When cubic In$_{4}$Sn$_{4}$BiSb$_{3}$ (space group P$\bar{4}$3m) is calculated with r2SCAN, the unit cell volume (Z = 1) is 391.3 Å³ and the volume per atom is 32.61 Å³.

When triclinic NaLa$_{8}$Ag$_{7}$O$_{16}$ (space group P$\bar{1}$) is calculated with r²SCANh, the unit cell volume is 622.1 Å³ and the number of atoms in the cell is 32.

We ran r²SCAN+U on rhombohedral YMo$_{3}$O$_{6}$ (space group R3) and found that its unit cell volume (hexagonal axes, Z = 3) is 380.4 Å³.

We ran PBEsol on trigonal CsPdAu$_{3}$C$_{6}$N$_{6}$ (space group P312) and found that its unit cell volume (Z = 1) is 349.6 Å³.